Computed values

When Fe₄Co₃NiB₄ in Amm2 is calculated with PBEsol, the mean density of states in a window of roughly ±0.4 eV centred on E_F is 0.943 states/eV per atom, the spin polarization P close to the Fermi level is -26.25 % and the largest atomic spin magnetic moment is 1.681 Bohr magnetons.